Calculated properties

## Sb in Ni at 600 K
r²SCAN results
free energy of segregation to grain boundaries: -0.712 eV
segregation energy at the deepest site: -0.977 eV
volume added per dissolved atom: 8.537 Å³

## W-doped Ag at 450 K
r²SCAN results
free energy of segregation to grain boundaries: -0.033 eV
segregation energy at the deepest site: -0.082 eV
volume added per dissolved atom: -0.340 Å³